At the PBEsol level, LaRhNiP2 (P4/nmm) shows a B0 of 161 GPa.
At the r2SCAN level, Rh2RuO6 (P42/mnm) shows a B0 of 267 GPa.
Experiment gives GaAs (F-43m) a bulk modulus of 75 GPa (cubic). According to r²SCAN+rVV10, cubic gallium monoarsenide has a B0 of 75 GPa.
At the N12 level, tetragonal MgTi2W (P4/mmm, #123) shows a B0 of 101 GPa.